DFT results

| compound | symmetry | method | result |
|---|---|---|---|
| Al5 Co6 Ga1 | Cmmm | PBEsol | cell volume 270.6 Å³; number of formula units Z 2; volume per atom 11.27 Å³ |
| Yb (ytterbium) | Fm3̄m | r2SCAN | conventional cell volume 139.4 Å³; number of atoms in the cell 4 |
| ordered Ge₀.₉Si₀.₁ | R3m | PET-OMAD-S (machine-learned potential) | unit-cell volume (hexagonal axes, 30 atoms) 673.9 Å³; volume per atom 22.46 Å³ |
| Li1 Ru2 Si1 | Fm3̄m | r2SCAN | cell volume (Z = 4) 191.4 Å³; volume per atom 11.96 Å³ |
| Cu4 Li1 Ni7 | Pmm2 | SevenNet-0 (machine-learned potential) | cell volume V (Z = 1) 133.0 Å³ |
| La2 Si2 Ti1 Zr1 | P4̄m2 | PBEsol | unit cell volume 137.1 Å³; number of formula units Z 1 |
| Li1 Mn1 O4 Rh1 | Imma | PET-OMat-S (machine-learned potential) | unit cell volume (28 atoms) 299.0 Å³; volume per atom 10.68 Å³ |
| H4 K2 Mg1 | I4/mmm | r2SCAN | cell volume 216.6 Å³; number of formula units Z 2 |